Calculated properties

* cubic GdRh$_{3}$C (space group Pm$\bar{3}$m, #221): PBEsol+U+SOC average DOS within approximately ±0.4 eV of the Fermi level 0.294 states/eV per atom, largest atomic spin magnetic moment 6.852 μ_B, maximum absolute site-resolved orbital moment m$_{orb}$ 0.005 μ_B
* CaZn2Ge2 (space group Fmmm): MN12-SX average DOS within approximately ±0.4 eV of the Fermi level 0.195 states/eV per atom
* LaYRh2In4 (space group C2/m), at 1.5 GPa: optPBE-vdW average DOS within approximately ±0.4 eV of the Fermi level 0.538 states/eV per atom
* trigonal Sr$_{3}$TiAl$_{2}$O$_{9}$ (space group P$\bar{3}$m1, #164), biaxial ε$_{∥}$ = +1%, (0001) plane: rSCAN average DOS within approximately ±0.4 eV of the Fermi level 0.546 states/eV per atom
* rhombohedral Y$_{3}$Cu$_{2}$Ga$_{7}$ (space group R$\bar{3}$m, #166), B$_{\mathrm{i}}$[0], 48-atom simulation cell: DFT-r2SCAN average DOS within approximately ±0.4 eV of the Fermi level 0.304 states/eV per atom
* V2Mn4GeSi (space group P4/mmm): GAM (remark: doubtful) average DOS within approximately ±0.4 eV of the Fermi level 0.610 states/eV per atom, spin polarisation of the electronic states near the Fermi level -70.68 %, largest atomic spin magnetic moment 0.854 μ_B
* MgTi2Ir2Co2Al (space group P-4m2), Cd substituting for Al, 1 in 4: DFT-r2SCAN average DOS within approximately ±0.4 eV of the Fermi level 0.348 states/eV per atom, spin polarisation of the electronic states near the Fermi level 44.00 %, cell spin magnetic moment 3.207 μ_B, largest atomic spin magnetic moment 1.120 μ_B
* orthorhombic Zr$_{5}$Ge$_{2}$Sb (space group Fmmm, #69): DFT-r2SCAN average DOS within approximately ±0.4 eV of the Fermi level 0.829 states/eV per atom
* Fe9O10 (space group P-1), neutral O vacancy (site 4 of 5), 38-atom cell: DFT-HSE06 (remark: not the ground state) average DOS within approximately ±0.4 eV of the Fermi level 0.027 states/eV per atom, spin polarisation of the electronic states near the Fermi level -99.74 %, cell spin magnetic moment 74 μ_B, largest atomic spin magnetic moment 3.996 μ_B
* rhombohedral NaTi$_{2}$TaO$_{6}$ (space group R$\bar{3}$, #148): DFT-r2SCAN average DOS within approximately ±0.4 eV of the Fermi level 0.487 states/eV per atom
* Ga8NAs4Sb3 (space group R3m), on the lattice of In8NAs4Sb3: DFT-PBEsol average DOS within approximately ±0.4 eV of the Fermi level 0.180 states/eV per atom
* hcp Y: TM average DOS within approximately ±0.4 eV of the Fermi level 1.703 states/eV per atom
* β1-Ni$_{3}$Si, Mg$_{\mathrm{Ni}}$, 1-in-24 replacement: DFT-PBEsol average DOS within approximately ±0.4 eV of the Fermi level 0.489 states/eV per atom
* Ca2Pt3CuAl4 (space group P-4m2): DFT (LDA) average DOS within approximately ±0.4 eV of the Fermi level 0.507 states/eV per atom
* trigonal CrCoSe$_{2}$ (space group P$\bar{3}$1m, #162): DFT-r2SCAN average DOS within approximately ±0.4 eV of the Fermi level 0.432 states/eV per atom, spin polarisation of the electronic states near the Fermi level 58.35 %, largest atomic spin magnetic moment 3.428 μ_B
* Ag3Cu4 (space group P1), neutral Cu vacancy (next to 5 Ag and 7 Cu), 35-atom cell: WC average DOS within approximately ±0.4 eV of the Fermi level 0.288 states/eV per atom